Calculated properties

monoclinic MnN2H6Br2 (space group C2/m, monoclinic) by r2SCAN+U+rVV10 -> net magnetic moment 0.00 μB/formula unit
orthorhombic Ir5Y6 (space group Immm, orthorhombic) by DFT-r2SCAN -> magnetic moment per formula unit 0.00 μB
RuFe2Al3 (space group P4/mmm) by DFT-PBEsol (remark: other calculations of this phase find no net moment) -> total magnetic moment 1.68 μB per formula unit
double perovskite WCuSr2O6 by r2SCAN+U -> net magnetic moment 0.00 μB per formula unit
monoclinic Ba(C2H2O4)(C2O4)·2H2O (space group C2/c, monoclinic) by DFT-r2SCAN -> net moment 0.00 μB/formula unit
tetragonal MoK2OF5 (space group I4mm, tetragonal) by DFT-r2SCAN (remark: another spin order may be lower) -> total magnetic moment 1.00 μB per formula unit
orthorhombic Bi2In2Ag3Co3 (space group Pmm2, orthorhombic) by DFT-PBEsol (remark: another spin order may be lower) -> net moment 2.51 μB/formula unit
CoFeBi2O8 (space group Cmmm) by optPBE-vdW (remark: doubtful: the result may owe much to the strain of another method's geometry; another spin order may be lower) -> magnetic moment 4.25 μB/formula unit
tetragonal IrRuHoSi2 (space group P4/nmm, tetragonal) by DFT-r2SCAN (remark: 4f moments left out) -> net moment 0.00 μB/formula unit
tetragonal W3Lu2O12 (space group P-4, tetragonal) by DFT-PBE -> net moment 0.00 μB/formula unit
cubic InNi4Tm (space group F-43m, cubic) by DFT-PBEsol (remark: 4f moments left out) -> total magnetic moment 0.00 μB per formula unit
monoclinic AuOF (space group C2/c, monoclinic) by r2SCAN+D4 -> total spin moment 0.00 μB per formula unit
Hf2TaMoS4Se4 (space group C2/m) by HISS (remark: not the ground state) -> total magnetic moment per formula unit 3.0 μB
BeNiF6 (space group R-3) by DFT-r2SCAN -> total magnetic moment 0.00 μB per formula unit
cubic Mg4TeSe3 (space group P-43m, cubic) by r2SCAN+rVV10 -> magnetic moment 0.00 μB per formula unit
Ba3ScRhBi4 (space group P-4m2) by DFT-r2SCAN -> magnetic moment 0.00 μB per formula unit
CeHf7O16 (space group Fm-3m) by r2SCAN0 -> magnetic moment per formula unit 0.00 μB
YNiRh2B (space group P4/mmm) by DFT-r2SCAN -> net moment 0.00 μB/formula unit
tetragonal CoTiZr (space group P4/nmm, tetragonal) by DFT-r2SCAN -> total magnetic moment 0.00 μB per formula unit
monoclinic Mn3LiKO6 (space group C2, monoclinic) by HSEsol (remark: doubtful: the run may have ended in a false, metastable or unconverged electronic or spin state; another spin order may be lower) -> net magnetic moment 5.00 μB/formula unit
cubic AlCoIrMn (space group F-43m, cubic) by PBEsol+SOC (remark: other calculations of this phase find no net moment) -> total magnetic moment 4.01 μB per formula unit
NiCu (space group Pnma) by vdW-DF2 -> total spin moment 0.03 μB/formula unit
monoclinic Hf3YN4 (space group C2/m, monoclinic) by DFT-r2SCAN -> net moment m per formula unit 0.00 μ_B
SrLa2NiS2 (space group P-3m1) by DFT-r2SCAN -> total spin moment 0.00 μB per formula unit
cubic FeCaSrGeO6 (space group F-43m, cubic) by DFT-PBEsol (remark: another spin order may be lower) -> magnetic moment 3.58 μB per formula unit
trigonal Zn3O (space group P3m1, trigonal) by DFT-r2SCAN -> net moment m per formula unit 0.00 μ_B
triclinic Re2CuO8 (space group P-1, triclinic) by r2SCAN+U+rVV10 -> total spin moment 1.00 μB/formula unit
monoclinic Ta3N4 (space group P2_1/m, monoclinic) by DFT-r2SCAN -> net magnetic moment 0.00 μB per formula unit
hexagonal NpF3 (space group P6_3/m, hexagonal) by DFT-HSE06 (remark: another spin order may be lower) -> total spin moment 4.0 μB/formula unit
tetragonal Zn2Mg4Ca (space group P4_2/mnm, tetragonal) by DFT-r2SCAN -> net moment per formula unit 0.00 μB
monoclinic Yb2Si5N8 (space group Cc, monoclinic) by DFT-r2SCAN -> total magnetic moment 0.00 μB per formula unit
Sr2(CN2)F2 (space group P-3m1) by r2SCAN+rVV10 -> net moment m per formula unit 0.00 μ_B